DFT results

compound & space group & case & method & remark & ε$_s$ & measured \\
\hline
Na2Mn(SO4)2·4H2O & P21/c & - & r²SCAN+U and HSE06 & - & 6.1 & - \\
BaCuAsS4 & I-4 & - & r²SCAN and r²SCAN+rVV10 & - & 10.7 & - \\
BaHo$_2$PdO$_5$ & P4/mbm & - & r²SCAN & - & 22.8 & - \\
BeCdZn$_2$S$_4$ & R3m & +3% biaxial strain in the (0001) plane & r²SCAN & - & 9.8 & - \\
CsP$_7$ & Pbcm & - & r²SCAN and r²SCAN+rVV10 & - & 7.6 & - \\
ordered Ba$_{0.5}$Sr$_{0.5}$O$_2$ & Pmmn & 2 + 2 superlattice & r²SCAN & - & 10.3 & - \\
BaCaGa4O8 & Imm2 & at 10 GPa & PBEsol & - & 10.3 & - \\
Cd$_2$SiS$_4$ & I$\bar{4}$2m & - & r²SCAN & - & 8.6 & - \\
SrCu2(BO3)2 & I-42m & - & r²SCAN and HSE06 & - & 6.7 & - \\
Rb6OTe2 & P-3m1 & - & r²SCAN & - & 8.8 & - \\
K$_5$NaO$_2$S & Cm & - & PBEsol & doubtful & 10.1 & - \\
AgIn5Te4Se4 & P-42m & - & r²SCAN and r²SCAN+rVV10 & - & 12.2 & - \\
C$_4$H$_7$I$_2$NSe$_2$ & Cc & - & r²SCAN & - & 5.5 & - \\
CaFe$_2$Si$_4$O$_{12}$ & C2 & - & r²SCAN+U and HSE06 & - & 8.8 & - \\
Ca$_3$BAsO$_3$ & P6$_3$/mmc & - & PBEsol & - & 14.3 & - \\
boron trisulfide (B$_2$S$_3$) & P2$_1$/c & - & r²SCAN and r²SCAN+rVV10 & - & 5.2 & - \\
Hg$_3$O$_2$Cl$_2$ & P2$_1$/c & - & r²SCAN & - & 15.0 & - \\
kesterite Ag2ZnGeS4 & I-4 & - & HSEsol & - & 8.4 & - \\
alpha-niobium(IV) oxide & - & - & r²SCAN & - & 30.9 & static permittivity 17.5 (low-temperature tetragonal, along c, 298 K, IR reflectance oscillator fit) \\
cobalt gallate (CoGa$_2$O$_4$) & Imma & - & HSE06+D3 & - & 10.1 & CoGa2O4 (spinel, Fd-3m): static permittivity 9.2 \\
Li$_4$CuNBr$_2$ & Immm & - & PBEsol & doubtful & 9.1 & - \\
MgCd2Te3 & Cmc21 & -2.25% uniaxial strain along [001], other dimensions held & r²SCAN & - & 9.0 & - \\
Cd$_2$MnSnO$_6$ & R3 & - & r²SCAN, with HSE06's ε∞ & - & 13.8 & - \\
NiSnTeO$_6$ & P$\bar{3}$1c & - & r²SCAN+U and HSE06 & - & 11.2 & - \\
Rb$_3$Mo$_2$Br$_9$ & P6$_3$/mmc & - & r²SCAN+U+rVV10 and HSE06 & - & 6.7 & - \\
glaserite-type K$_3$LuV$_2$O$_8$ & - & - & r²SCAN & - & 13.6 & - \\
HoWB4 & Pbam & - & r²SCAN & - & 35.5 & - \\
double perovskite LiNd$_2$IrO$_6$ & - & - & r²SCAN and HSE06 & - & 18.9 & - \\
SrCaCrF$_7$ & Pnma & - & r²SCAN+U and HSE06 & - & 6.5 & - \\
Bi$_3$As$_5$O$_{12}$ & P1 & - & r²SCAN+D4 & - & 13.1 & - \\
anti-PbCl2-type dirubidium telluride & - & - & r²SCAN & - & 8.0 & - \\
CuGa$_2$S$_3$Br & Cm & - & r²SCAN & doubtful & 8.2 & - \\